Task: estimate the r2SCAN meta-GGA result for In7Ga8Al16IrO48 (P1).
Answer: volume of the unit cell 899.2 Å³ and number of atoms in the cell 80

Task: estimate the r²SCAN+rVV10 result for C3H8ON2 (Fdd2).
Answer: volume of the unit cell (112 atoms) 943.0 Å³ and volume per atom 8.420 Å³

Task: estimate the HSEsol result for the Sc-Zn-Cd-Sn compound Sc2ZnCdSn2 (Amm2).
Answer: volume of the unit cell 246.8 Å³ and number of atoms in the cell 12

Task: estimate the MACE-MPA-0 (machine-learned potential) result for Cd3N2 (C2/m).
Answer: volume of the unit cell 469.1 Å³, number of formula units Z 6 and volume per atom 15.64 Å³

Task: estimate the DFT (PBEsol) result for Li3CdIr4Rh4Al4 (P-43m).
Answer: volume of the unit cell (16 atoms) 210.4 Å³

Q: What does DFT (PBE) give for hexagonal perovskite LaBa3Ru2O9?
A: The volume of the unit cell (30 atoms) is 468.1 Å³.

Q: What does r2SCAN meta-GGA give for the Ti-Co-In compound Ti2Co2In (P4/mbm)?
A: The volume of the unit cell (10 atoms) is 147.1 Å³.

Q: What does HSE06+D3 give for SrCd2I6 (R-3m)?
A: The volume of the unit cell (hexagonal axes) is 990.1 Å³ and the number of atoms in the cell is 27.

Task: estimate the DFT (PBEsol) result for PbGa2H2 (P-3m1).
Answer: volume of the unit cell (Z = 1) 75.07 Å³

Task: estimate the WC result for VTaMoIr (F-43m).
Answer: volume of the unit cell 239.5 Å³ and number of atoms in the cell 16

Task: estimate the r2SCAN meta-GGA result for Sn2GeO6 (Pbcn).
Answer: volume of the unit cell 392.4 Å³ and number of formula units Z 4

Task: estimate the HSE06 hybrid DFT result for GaAlAsP (R3m).
Answer: volume of the unit cell (hexagonal axes, 12 atoms) 259.9 Å³ and volume per atom 21.66 Å³